Calculated properties

Formula; Symmetry; Functional; Result
Co2Os2Ga; #8; MACE-MPA-0 (machine-learned potential); "volume of the conventional unit cell (10 atoms) 127.3 Å³; volume per atom 12.73 Å³"
Sc3S4; #65; r2SCAN meta-GGA; volume of the conventional unit cell (14 atoms) 279.2 Å³
BaCuGeO; #139; r2SCAN+rVV10; volume of the conventional unit cell (Z = 4) 295.5 Å³
CdZnTe2; #122; PET-OMat-S (machine-learned potential); "volume of the conventional unit cell 524.1 Å³; number of formula units Z 4"
TaMoSi; Fmmm; HSE06 hybrid DFT; volume of the conventional unit cell (24 atoms) 362.5 Å³
Ti2TaCo3; #123; DFT (PBEsol); "volume of the conventional unit cell 77.41 Å³; number of atoms in the cell 6; volume per atom 12.90 Å³"
Y2ScGa6; P6/mmm; r2SCAN meta-GGA; volume of the conventional unit cell (Z = 1) 180.9 Å³
Ca2MgZnGa4Al2; C222; DFT (PBEsol); volume of the conventional unit cell (20 atoms) 393.1 Å³
Nb2Mo; #139; DFT (PBEsol); "volume of the conventional unit cell 100.1 Å³; number of formula units Z 2; volume per atom 16.68 Å³"
BiNbTe5; #6; DFT (PBE); "volume of the conventional unit cell 375.1 Å³; number of formula units Z 1"
KSrCoF6; #2; r2SCAN+U; volume of the conventional unit cell (18 atoms) 238.3 Å³
BaMg4Ga2Si; #123; r2SCAN meta-GGA; "volume of the conventional unit cell 191.4 Å³; number of atoms in the cell 8"
Cu2ZnSiSSe3; #8; DFT (PBEsol); "volume of the conventional unit cell 320.1 Å³; number of atoms in the cell 16; volume per atom 20.00 Å³"
FeRh2O6; #162; r2SCAN+U; "volume of the conventional unit cell (Z = 1) 93.33 Å³; volume per atom 10.37 Å³"
α-Po; -; DFT (PBEsol); volume of the conventional unit cell (1 atom) 35.84 Å³
KZnGaP2; I-4m2; r2SCAN meta-GGA; "volume of the conventional unit cell (Z = 2) 220.1 Å³; volume per atom 22.01 Å³"